Simulation summary

r2SCAN predicts that TaMnNiPt [#47] has a states at the Fermi level of 0.29 per eV per atom.
r2SCAN gives ThCr2Si2-type SrRh2As2 a states at the Fermi level of 0.63 per eV per atom.
r2SCAN+rVV10 predicts that BiCu2Te3 [#9] has a states at the Fermi level of 0.58 per eV per atom.
r2SCAN gives CaY2Pd [#63] a states at the Fermi level of 0.87 per eV per atom.
r2SCAN predicts that LaFe2P2 [#139] has a states at the Fermi level of 0.43 per eV per atom.
r2SCAN predicts that BaRh2As2 [#15] has a states at the Fermi level of 0.44 per eV per atom.
r2SCAN gives Sc3Ir2Si4 [C2/m] a states at the Fermi level of 0.46 per eV per atom.
r2SCAN predicts that CaNi3As2 [C2/m] has a states at the Fermi level of 0.53 per eV per atom.
r2SCAN predicts that Ru3ZnAl4 [#123] has a states at the Fermi level of 0.28 per eV per atom.
r2SCAN gives La8CoPd2 [#12] a states at the Fermi level of 0.85 per eV per atom.
r2SCAN predicts that Nb6CuGa [#200] has a states at the Fermi level of 1.25 per eV per atom.
r2SCAN+rVV10 predicts that La2MgAlSe5 [#36] has a states at the Fermi level of 0.20 per eV per atom.